First-principles data

Ca<sub>5</sub>Zn<sub>2</sub> in C2/c, monoclinic
functional: r2SCAN meta-GGA
magnetic moment per atom: 0.02 μB per atom

NiAlIO<sub>6</sub> in P4<sub>2</sub>nm, tetragonal
functional: r2SCAN meta-GGA
magnetic moment per atom: 0.00 μB per atom

La<sub>2</sub>NiIr<sub>4</sub>Ga<sub>3</sub> in P-4m2, tetragonal
functional: r2SCAN meta-GGA
magnetic moment per atom: 0.10 μB per atom

Th2S3-type Ti2O3 in Pnma
functional: r2SCAN+U
magnetic moment per atom: 0.00 μB per atom

ScMoF<sub>6</sub> in Fm-3m, cubic
functional: r2SCAN+U
magnetic moment per atom: 0.00 μB per atom

YAlS3 in C2/c
functional: r2SCAN+rVV10
magnetic moment per atom: 0.00 μB per atom

Na2NiRh3F12 in R-3m
functional: r2SCAN+U
magnetic moment per atom: 0.06 μB per atom

Pt<sub>7</sub>Ni<sub>5</sub> in Pmm2, orthorhombic, (010) plane strained biaxially by +1%
functional: r2SCAN meta-GGA
magnetic moment per atom: 0.54 μB per atom

LuAl<sub>3</sub>C<sub>3</sub> in P6<sub>3</sub>/mmc, hexagonal
functional: HSE06 hybrid DFT
magnetic moment per atom: 0.00 μB per atom

antiperovskite Sc<sub>3</sub>AlC in Pm-3m, cubic
functional: r2SCAN meta-GGA
magnetic moment per atom: 0.00 μB per atom

YSc in C2/m
functional: r2SCAN meta-GGA
magnetic moment per atom: 0.00 μB per atom

Mn<sub>2</sub>RhPt in I4/mmm, tetragonal
functional: r2SCAN meta-GGA
magnetic moment per atom: 0.00 μB per atom